Crystal & Symmetry & Method & Remark & Result \\
\hline
Ba2SeS & P4/mmm & rev-vdW-DF2 & - & unit-cell volume 137.7 Å³; number of atoms in the cell 4; volume per atom 34.42 Å³ \\
rhombohedral ordered Cd$_{0.2}$Hg$_{0.4}$Zn$_{0.4}$Se & R3m & r²SCAN+D3(BJ) & - & cell volume V (hexagonal axes, 30 atoms) 783.2 Å³ \\
monoclinic CrNa$_{3}$S$_{6}$Ti$_{2}$ & C2/m & DFT-r2SCAN & - & unit-cell volume 434.9 Å³; number of atoms in the cell 24 \\
orthorhombic MgMn$_{6}$Sn$_{4}$Zn$_{2}$ & Amm2 & DFT-r2SCAN & - & unit-cell volume 472.4 Å³; number of atoms in the cell 26 \\
tetragonal GeZnZr & I4/mmm & DFT-r2SCAN & - & conventional cell volume (Z = 4) 208.2 Å³ \\
cubic CoP$_{3}$ & Im$\bar{3}$ & r²SCAN+D4 & - & unit cell volume 450.2 Å³; number of atoms in the cell 32; volume per atom 14.07 Å³ \\
BaLa2Ru & R3m & MACE-MPA-0 (machine-learned potential) & - & cell volume (hexagonal axes) 474.2 Å³; number of atoms in the cell 12 \\
In3GaPSb3 & Pmm2 & PBEsol+D3 & - & unit cell volume 244.8 Å³; number of formula units Z 1 \\
orthorhombic CoGa$_{2}$O$_{4}$ & Imma & DFT-PBE & - & unit cell volume (Z = 4) 297.4 Å³; volume per atom 10.62 Å³ \\
CoCu2 & P-3m1 & BLYP & - & volume of the unit cell (Z = 1) 36.24 Å³; volume per atom 12.08 Å³ \\
monoclinic Mo$_{2}$Nb$_{6}$Ti & C2/m & DFT-r2SCAN & - & cell volume V (Z = 2) 311.4 Å³ \\
cubic CdPtSn & F$\bar{4}$3m & SCAN+rVV10 & - & volume of the unit cell 253.2 Å³; number of atoms in the cell 12; volume per atom 21.10 Å³ \\
TiCu2Si & P4/mmm & DFT-HSE06 & doubtful: it relaxed to a cell whose proportions differ from the given one's by over 8% & unit-cell volume (4 atoms) 53.38 Å³ \\
anticotunnite Li$_{2}$S & - & DFT-HSE06 & - & cell volume 170.8 Å³; number of atoms in the cell 12 \\
tetragonal AsBa$_{2}$O$_{6}$V & P4/mmm & PET-OMat-S (machine-learned potential) & - & unit cell volume (Z = 1) 133.7 Å³ \\
ZnS & P63mc & DFT-PBEsol & - & cell volume V 614.9 Å³; number of formula units Z 16 \\
hexagonal AsHZr & P$\bar{6}$m2 & DFT-r2SCAN & - & unit cell volume 41.73 Å³; number of atoms in the cell 3 \\
BaThPd2P2 & P-3m1 & DFT-r2SCAN & - & conventional cell volume 133.5 Å³; number of atoms in the cell 6 \\
CoGeN2 & Pna21 & DFT-r2SCAN & - & cell volume (16 atoms) 179.0 Å³ \\
hexagonal Ga$_{2}$HfMn$_{6}$Sn$_{4}$ & P6/mmm & DFT-r2SCAN & - & cell volume 231.4 Å³; number of formula units Z 1 \\
tetragonal Al$_{2}$Cu$_{2}$MoV & P4mm & PET-MAD-S 1.6 (machine-learned potential) & - & volume of the conventional unit cell 81.84 Å³; number of formula units Z 1 \\
rhombohedral Al$_{2}$B$_{4}$Ta & R$\bar{3}$m & DFT-r2SCAN & - & conventional cell volume (hexagonal axes) 209.2 Å³; number of atoms in the cell 21 \\
Ba16LaCu7TaTe7O48 & P2/m & r²SCAN+U & - & cell volume V (80 atoms) 1118 Å³ \\
CsTlIn2Br4 & P2/m & DFT-r2SCAN & - & unit-cell volume (8 atoms) 317.5 Å³; volume per atom 39.68 Å³ \\
NaRhPdSb & P4/nmm & DFT-PBEsol & - & volume of the conventional unit cell 130.7 Å³; number of atoms in the cell 8 \\
trigonal C$_{3}$GePb$_{4}$ & P3m1 & rev-vdW-DF2 & - & unit-cell volume (8 atoms) 175.6 Å³ \\
Ba2P2O7 & C2/m & DFT-PBEsol & - & unit cell volume (22 atoms) 362.3 Å³; volume per atom 16.47 Å³ \\
monoclinic BNi$_{2}$ & C2/m & SevenNet-0 (machine-learned potential) & - & volume of the unit cell 106.4 Å³; number of formula units Z 4 \\
ThB2 & P6/mmm & DFT-PBE & - & unit-cell volume 40.59 Å³; number of atoms in the cell 3; volume per atom 13.53 Å³ \\
orthorhombic GeSn$_{3}$ & Cmme & MACE-MPA-0 (machine-learned potential) & - & cell volume 551.2 Å³; number of formula units Z 4 \\
monoclinic ordered Ga$_{0.4}$Al$_{0.6}$As$_{0.4}$Sb$_{0.6}$ & Cm & DFT (LDA) & - & volume of the unit cell (20 atoms) 513.7 Å³ \\
orthorhombic Au$_{3}$Y & Pmmn & DFT-HSE06 & - & unit cell volume 158.8 Å³; number of atoms in the cell 8 \\